Calculated properties

Crystal  Space group  Functional  Computed band gap (including any spin-orbit correction) minus the self-trapped hole level depth [eV]
K<sub>4</sub>CuCl<sub>5</sub>  P2<sub>1</sub>/m  derived from HSE06, and from the study of self-trapping (r²SCAN, with the carrier's self-interaction removed), with any spin-orbit correction  2.73
LiTl2In3F12  P21/c  derived from HSE06, and from the study of self-trapping (r²SCAN+rVV10, with the carrier's self-interaction removed), with any spin-orbit correction  2.01
tetragonal lanthanum vanadate  I4<sub>1</sub>/amd  derived from HSE06, and from the study of self-trapping (r²SCAN, with the carrier's self-interaction removed), with any spin-orbit correction  3.61
Ba2Si3O8  P21  derived from HSE06, and from the study of self-trapping (r²SCAN, with the carrier's self-interaction removed), with any spin-orbit correction  3.65